Calculated properties

Task: estimate the r²SCAN+U result for Na₂MnP₅O₁₅ (P2₁/m).
Answer: distance to the next valence band of its spin 0.00 eV

Q: What does r²SCAN give for V3S5 (P1)?
A: The distance to the next valence band of its spin is 0.03 eV.

Task: estimate the r²SCAN+rVV10 result for Rb₄La₃PuSe₈ (R-3m).
Answer: distance to the next valence band of its spin 0.08 eV and distance to the valence top of the other spin 1.02 eV

Q: What does r²SCAN+U give for monoclinic lithium hexafluorovanadate(III)?
A: The distance to the next valence band of its spin is 0.00 eV.